Calculated properties

crystal & symmetry & method & result \\
\hline
GaAl5In6S6Se6 & No. 157 & PBE+D3(BJ) & volume of the conventional unit cell 602.8 Å³; number of atoms in the cell 24 \\
Nb2Pd3O8 & No. 2 & HSE12s & volume of the conventional unit cell 176.2 Å³; number of formula units Z 1 \\
Zn4Se2STe & No. 6 & DFT-LDA & volume of the conventional unit cell 171.2 Å³; number of atoms in the cell 8 \\
Cu4Pd2Ti & No. 12 & BEEF-vdW & volume of the conventional unit cell 193.5 Å³; number of formula units Z 2 \\
InMgLiO3 & No. 44 & DFT (r2SCAN) & volume of the conventional unit cell 122.8 Å³; number of formula units Z 2 \\
HfFeTe & No. 216 & r2SCAN+rVV10 & volume of the conventional unit cell 215.8 Å³; number of formula units Z 4; volume per atom 17.98 Å³ \\
WBaF6 & No. 225 & PET-MAD-S 1.6 (machine-learned potential) & volume of the conventional unit cell 767.3 Å³; number of atoms in the cell 32 \\
LuLiC & No. 189 & DFT (r2SCAN) & volume of the conventional unit cell 112.5 Å³; number of atoms in the cell 9 \\